DFT results

VW₂NbSi₈ (space group P4/mmm, #123); PBEsol; phonon-limited resistivity at 300 K 16.7 μΩ cm